Compound; Symmetry; System; Method; Remark; Result
InGa₂Sb₃; Cc, no. 9; Sn at the In position, at the chemical potential limit most favorable to the defect; r²SCAN+rVV10 with HSE06 band edges; -; "charge-state +1 formation energy (E_F at the VB maximum) -0.07 eV; charge-state 0 formation energy (E_F at the VB maximum) 0.57 eV"
AgGaSiSe₄; I-4, no. 82; Ag-on-Ga antisite defect, at the chemical potential limit most favorable to the defect; r²SCAN+rVV10 with HSE06 band edges; further charges may be stable; "charge-state -1 formation energy (E_F at the VB maximum) 1.75 eV; charge-state -2 formation energy (E_F at the VB maximum) 3.01 eV; charge-state -3 formation energy (E_F at the VB maximum) 6.11 eV; charge-state -4 formation energy (E_F at the VB maximum) 8.85 eV"
Ca₃TeO₆; P2₁/c, no. 14; C at the O position, Wyck. 4e, frac. coords 0.26 0.73 0.43, defect's lowest-energy growth limit; r²SCAN with HSE06 band edges; -; "charge-state +1 formation energy (E_F at the VB maximum) 4.29 eV; charge-state -1 formation energy (E_F at the VB maximum) 10.46 eV; charge-state -2 formation energy (E_F at the VB maximum) 14.91 eV"
CdInSbTe; R3m, no. 160; Li at the Cd position, at the chemical potential limit most favorable to the defect; r²SCAN+rVV10 with HSE06 band edges; -; "charge-state 0 formation energy (E_F at the VB maximum) 0.84 eV; charge-state -1 formation energy (E_F at the VB maximum) 0.87 eV"